Computed values

- Na2LaAlS4 (I-42m): time-dependent r2SCAN TDDFT principal electron energy-loss peak position 16.7 eV